First-principles data

At the r2SCAN meta-GGA level, intermetallic Rh$_2$Ir (#71) shows a lowest q = 0 optical phonon frequency ν$_{opt}$ (minus sign if imaginary) of 138.9 cm^-1, a mean coefficient of linear thermal expansion at T = 300 K of 7.405 ×10⁻⁶ K⁻¹, an overall Grueneisen parameter (T = 300 K) of 2.410, an isobaric heat capacity at 300 K of 74.25 J/(mol K) and an entropy at 298.15 K of 98.07 J/(mol K).
At the r2SCAN meta-GGA level, Sc2InN3 (P-3m1) shows a lowest q = 0 optical phonon frequency ν$_{opt}$ (minus sign if imaginary) of 124.3 cm^-1, a mean coefficient of linear thermal expansion at T = 300 K of 8.291 ×10⁻⁶ K⁻¹, an α$_{⊥c}$(300 K) of 8.088 ×10⁻⁶ K⁻¹, an α$_c$ at 300 K of 8.696 ×10⁻⁶ K⁻¹, an overall Grueneisen parameter (T = 300 K) of 1.848 and an isobaric heat capacity at 300 K of 119.22 J/(mol K).
According to r2SCAN meta-GGA, MgCdSTe (R3m) has a lowest q = 0 optical phonon frequency ν$_{opt}$ (minus sign if imaginary) of 52.95 cm^-1, a mean coefficient of linear thermal expansion at T = 300 K of 6.565 ×10⁻⁶ K⁻¹, an overall Grueneisen parameter (T = 300 K) of 0.671, an isobaric heat capacity at 300 K of 94.20 J/(mol K) and an entropy at 298.15 K of 146.52 J/(mol K).
According to r2SCAN meta-GGA, half-Heusler BiCoHf (#216) has a lowest q = 0 optical phonon frequency ν$_{opt}$ (minus sign if imaginary) of 149.9 cm^-1, a mean coefficient of linear thermal expansion at T = 300 K of 8.286 ×10⁻⁶ K⁻¹, an overall Grueneisen parameter (T = 300 K) of 1.673, an isobaric heat capacity at 300 K of 72.06 J/(mol K) and an entropy at 298.15 K of 106.50 J/(mol K).